Simulation summary

MnZrV₂O₆ in P1, #1 was studied in r2SCAN+U, where its energy above hull equals 82 meV/atom and its density equals 5.16 g/cm³.
Within r²SCAN, Pm(OH)₃ in P6₃/m, #176 (remark: 4f levels left out) is found to have an energy above hull of 0.0 meV/atom and a density of 4.97 g/cm³.
K₂Be(SO₄)₂·2H₂O in P2₁/c, #14 was studied in r²SCAN, where its energy above hull equals 0.0 meV/atom, its cohesive energy equals 4.32 eV/atom and its density equals 2.25 g/cm³.
KCeI₄ in C2/m, #12 was studied in r2SCAN+rVV10, where its energy above hull equals 65 meV/atom, its cohesive energy equals 3.47 eV/atom, its density equals 4.12 g/cm³ and its formation energy with spin-orbit coupling equals -1.608 eV/atom.